| formula | space group | system | method | remark | E_form [eV/atom] | expt. |
|---|---|---|---|---|---|---|
| stannous selenide | #194 | - | r²SCAN+rVV10 | - | -0.36 | SnSe (Pnma): formation enthalpy = -86.4 kJ/mol |
| Mo3WRh8 | #8 | - | PBEsol | - | -0.27 | - |
| Pd4Ni4Sn3Ge | Cm | - | r2SCAN | - | -0.32 | - |
| Li2WO3(TeO3) | #14 | - | LDA | - | -2.15 | - |
| Zr4Ta4SiGe3 | #38 | - | MACE-MPA-0 (machine-learned potential) | - | -0.66 | - |
| NbNi12Ge3 | #123 | - | r2SCAN | - | -0.25 | - |
| C5H4N2O3Se2 | #2 | - | r²SCAN+D3(BJ) | - | -0.36 | - |
| VFe3Si2 | #164 | - | r2SCAN | - | -0.32 | - |
| Fe2OF2 | #15 | - | r²SCAN+U | - | -2.06 | - |
| Ba5Bi5O13 | C2 | - | r2SCAN | - | -2.01 | - |
| MgRu5Si4 | #123 | - | r2SCAN | - | -0.57 | - |
| K4ZnGa12P10 | #217 | - | r2SCAN | - | -0.48 | - |
| Gd11Ir3Br15 | #176 | - | r²SCAN+rVV10 | - | -1.74 | - |
| V2PdAu2 | #71 | - | r2SCAN | - | -0.17 | - |
| ZrPtAl | P-62m | - | PBEsol | - | -1.06 | - |
| RbKCuF6 | #149 | - | r2SCAN | - | -2.13 | - |
| Ru2SiGe | #166 | superlattice with 2/2 periodicity | PET-MAD-S 1.6 (machine-learned potential) | - | -0.43 | - |
| MgCdCl2 | #12 | - | vdW-DF-C09 | - | -1.52 | - |
| ZnCu2Ag | P4/mmm | - | r2SCAN | - | 0.01 | - |
| C15H10BrFO3S | P-1 | - | r²SCAN+rVV10 | - | -0.20 | - |
| Pb4SSeTe2 | #25 | - | MS-B86bl | - | -0.39 | - |
| TaAuPtNi | #119 | - | r²SCAN+rVV10 | - | -0.32 | - |
| NiCo6Al | #123 | - | MACE-MPA-0 (machine-learned potential) | - | -0.10 | - |
| Ni2PdO4 | #65 | - | r2SCAN | not the ground state; doubtful: two programs disagree under PBEsol | -0.83 | - |
| Sr5Sn2 | #72 | - | r2SCAN | - | -0.56 | - |
| NiAu5In4 | #12 | - | optB88-vdW | doubtful: it includes the strain energy of another functional's geometry | -0.15 | - |
| Pd4Pt3Au2 | #12 | - | r2SCAN | - | 0.03 | - |
| Mg3HfTi2Pd6 | #65 | - | optB86b-vdW | doubtful: it includes the strain energy of another functional's geometry | -0.64 | - |
| TiAuIn | #216 | - | HSE06 | doubtful: it includes the strain energy of another functional's geometry | -0.29 | - |
| ZnBe3Te4 | #31 | - | HSE06+D3 | - | -0.46 | - |
| Hf2ZnAl2 | C2/m | - | r2SCAN | - | -0.38 | - |
| LiCd2Ti6C3 | #8 | - | PET-OMat-S (machine-learned potential) | - | -0.54 | - |